| Crystal | Space group | Functional | Curie-Weiss temperature from linear response [K] |
|---|---|---|---|
| Cr2Si5O12 | C2/m | r2SCAN linear response | -705 |